Simulation summary

| Formula | Symmetry | Case | Theory | Remark | Result |
|---|---|---|---|---|---|
| RhSb | P63/mmc | - | DFT-r2SCAN | - | L* (CIELAB colour) 77; CIELAB a* -1; b* coordinate in CIELAB colour space 12; chroma in the CIE L*a*b* colour space 12 |
| AgIn5Te4Se4 | P-42m | - | r2SCAN+rVV10 | - | distance to the convex hull 11 meV per atom; cohesive energy 3.16 eV per atom; crystallographic density D_x 5.65 g/cm^3; heat of formation with spin-orbit effects included -0.503 eV per atom |
| HfPdAgAl | F-43m | - | DFT-r2SCAN | - | real part of the dielectric constant at a wavelength of 633 nm -3.6; ε_2 at 633 nm 13 |
| ZrTi3Cu4 | P4mm | - | DFT-PBEsol | - | lowest zone-center optical phonon frequency (negative if imaginary) 47.74 1/cm; phonon resistivity ρ_ph perpendicular to c at T = 300 K 19.57 μΩ·cm; c-axis electron-phonon resistivity at 300 K 22.15 μΩ·cm; electron mean free path λ (300 K) 6.042 nm |
| Ti2N2BrCl | Pmm2 | - | DFT-HSE06 | - | calculated smallest valence-to-conduction band separation at the same k-point 1.60 eV; calculated E_gap with SO coupling 1.60 eV |
| CrPt9Ga2 | P4/mmm | - | r2SCAN + SOC | - | MAE per unit volume 0.55 MJ/m³; magnetic anisotropy energy (MAE) 0.62 meV per magnetic atom; spin magnetisation 0.18 T |
| C2H3CuO2 | P21/m | - | r2SCAN+rVV10 | has imaginary modes; without LO-TO splitting | top zone-centre optical mode 3173 1/cm |
| SrLa4Au5 | P4/mmm | - | DFT-r2SCAN | - | interband contribution to ε_2 at 0.5 eV 58; interband contribution to ε_2 at 0.75 eV 39; interband contribution to ε_2 at 1 eV 24; interband contribution to ε_2 at 1.25 eV 16; interband contribution to ε_2 at 1.5 eV 13; interband contribution to ε_2 at 2 eV 15 |
| Mg2VS3 | P-3m1 | - | DFT-HSE06 | - | calculated smallest valence-to-conduction band separation at the same k-point 2.80 eV |
| anti-Ruddlesden-Popper Ca4P2O(001) covered by cubic Ar(111) | - | - | r2SCAN+rVV10 | - | ideal work of separation 0.129 J/m^2; minimum atom–atom distance between film and substrate 3.48 Å; interface dipole barrier -0.338 eV |
| Sc5ZrSb6 | C2/m | - | r2SCAN+rVV10 | - | mean Bader atomic volume of scandium 12.2 Å^3; mean Bader atomic volume of zirconium 16.1 Å^3; mean Bader atomic volume of antimony 37.2 Å^3 |
| GaCl | C2/m | 2D sheet, 4 layers | r2SCAN+D4 | - | CBM depth below vacuum 3.97 eV |